DFT results

Crystal	Space group	Case	Method	Result
tetragonal Zr3Ni4Bi2Sb2	#121	-	HSE06 + spin-orbit coupling	undoped Seebeck coefficient (300 K) 62 μV/K; undoped Seebeck coefficient (600 K) -16 μV/K; undoped Seebeck coefficient (900 K) -57 μV/K
tetragonal Ti4Ru5In	#123	-	r2SCAN meta-GGA	interband ε2 (3 eV) 26; interband ε2 (5 eV) 14
monoclinic ordered HfS0.75Se1.25	#6	Bi(Se) defect (site 2 of 5), 1 in 10	HSE06+D3(BJ)	calculated gap between filled and empty levels 0.000 eV
monoclinic InSnI2Br	#8	-	r²SCAN+SOC	formation energy -0.7 eV per atom
corundum-type Co2O3	-	-	r²SCAN+U	bulk modulus 276 GPa
orthorhombic Ta2Pd3Se8	#55	v(Pd) defect, site 2a at 0 0 0, in the growth that favours it most	r²SCAN with HSE06 band edges	formation energy with Fermi level at valence band top (charge +2) 0.31 eV; formation energy with Fermi level at valence band top (charge +1) 0.67 eV; formation energy with Fermi level at valence band top (charge 0) 1.23 eV; formation energy with Fermi level at valence band top (charge -1) 1.93 eV; formation energy with Fermi level at valence band top (charge -2) 3.26 eV
Ba2PuOsO6	Fm-3m	-	r2SCAN meta-GGA	sizes of spin moments (with spin-orbit coupling, Pu) 3.72 μB; sizes of spin moments (with spin-orbit coupling, Os) 1.06 μB
Ti2VMoTe5	I4mm	-	r²SCAN+rVV10	density 6.96 g/cm³; energy above competing phases 335 meV/atom; cohesive energy 4.06 eV/atom; states at Fermi level 0.33 per eV per atom
CoAsTe	P213	-	HSE06 hybrid DFT	calculated band gap 1.0 eV
Hf2NbSe2Te4	P3m1	-	PBEsol+DMFT	largest lasting moment of a d shell in the paramagnet 0.273 μB; largest instantaneous moment of a d shell 1.787 μB; mass enhancement of the quasiparticles 1.130
Pd3B	Pnma	(010) surface	r2SCAN meta-GGA	work function 4.3 eV
NiIrO4	I41md	-	r2SCAN meta-GGA	volume 10 Å³ per atom
LiCuGa2S4	I-4	-	r2SCAN meta-GGA	quadrupole coupling size (Cu) 8.04 MHz; highest NQR line (Cu) 4.02 MHz; field gradient Vzz (S) -10.0 ×10²¹ V/m²; field gradient's asymmetry (S) 0.69; quadrupole coupling size (S) 16.8 MHz; highest NQR line (S) 9.06 MHz
orthorhombic Sc2GeAs	#63	-	r2SCAN meta-GGA	plasma frequency 2.91 eV; rms Fermi velocity 4.51 ×10⁵ m/s; resistivity times mean free path 27.9 ×10⁻¹⁶ Ω m²; lowest plasma frequency 2.17 eV; highest plasma frequency 3.85 eV; resistivity times mean free path along best axis 15.2 ×10⁻¹⁶ Ω m²
rhombohedral LaPd4Ga2Al	#166	-	r2SCAN meta-GGA	colour CIELAB (L*) 80; colour CIELAB (a*) 5; colour CIELAB (b*) 16; colour CIELAB (C*) 17
ScTi3Ag4	I4mm	-	HSE12	volume 18 Å³ per atom